Simulation summary

According to PBEsol, K$_{5}$Br$_{4}$I (C2/m) has a unit cell volume of 731.2 Å³, a number of formula units Z of 2 and a volume per atom of 36.56 Å³.

At the r²SCAN+rVV10 level, Ce$_{2}$CN$_{4}$ (P$\bar{3}$m1) shows a unit cell volume of 104.7 Å³, a number of atoms in the cell of 7 and a volume per atom of 14.96 Å³.